Calculated properties

La6PtO12 (R-3); HSE06; theoretical least direct gap 1.06 eV
tr3-CaSi2; r²SCAN; absorption of a small sphere in water (400 to 700 nm) 7.7 μm²/μm³; absorption of a small sphere in water (700 to 1350 nm) 2.1 μm²/μm³
orthorhombic Sr4Ag3Zn (Pmm2); r²SCAN; bulk modulus 29 GPa
wurtzite AlP, carriers: holes; full matrix elements in PBEsol, on HSE06's bands; hole mobility from full matrix elements 100 cm²/(V s)
cubic Zn4SiGeO8 (F-43m); LDA (remark: doubtful: it includes the strain energy of another functional's geometry); formation energy -2.0 eV/atom
MAX-phase Zr2InN, applied [0001]–[1-100] shear of +2.25%; PBEsol; density of states within about 0.2 eV of the Fermi level 0.410 states/eV per atom; energy relative to the unstrained cell 2.512 meV/atom; shear stress 2.107 GPa
monoclinic V5Al8 (Cm); r²SCAN; magnetic moment 0.1 μB/atom
monoclinic InAlSnF6 (Cm); r2SCAN+rVV10; exfoliation energy without relaxing the layer 49.5 meV/Å²; layer spacing in the crystal 4.92 Å; shortest contact between layers 2.82 Å